DFT results

| crystal | space group | functional | conventional cell volume [Å³] | number of atoms in the cell |
|---|---|---|---|---|
| Zr3SnO8 | Pm-3m | GGA-PBEsol | 129.9 | 12 |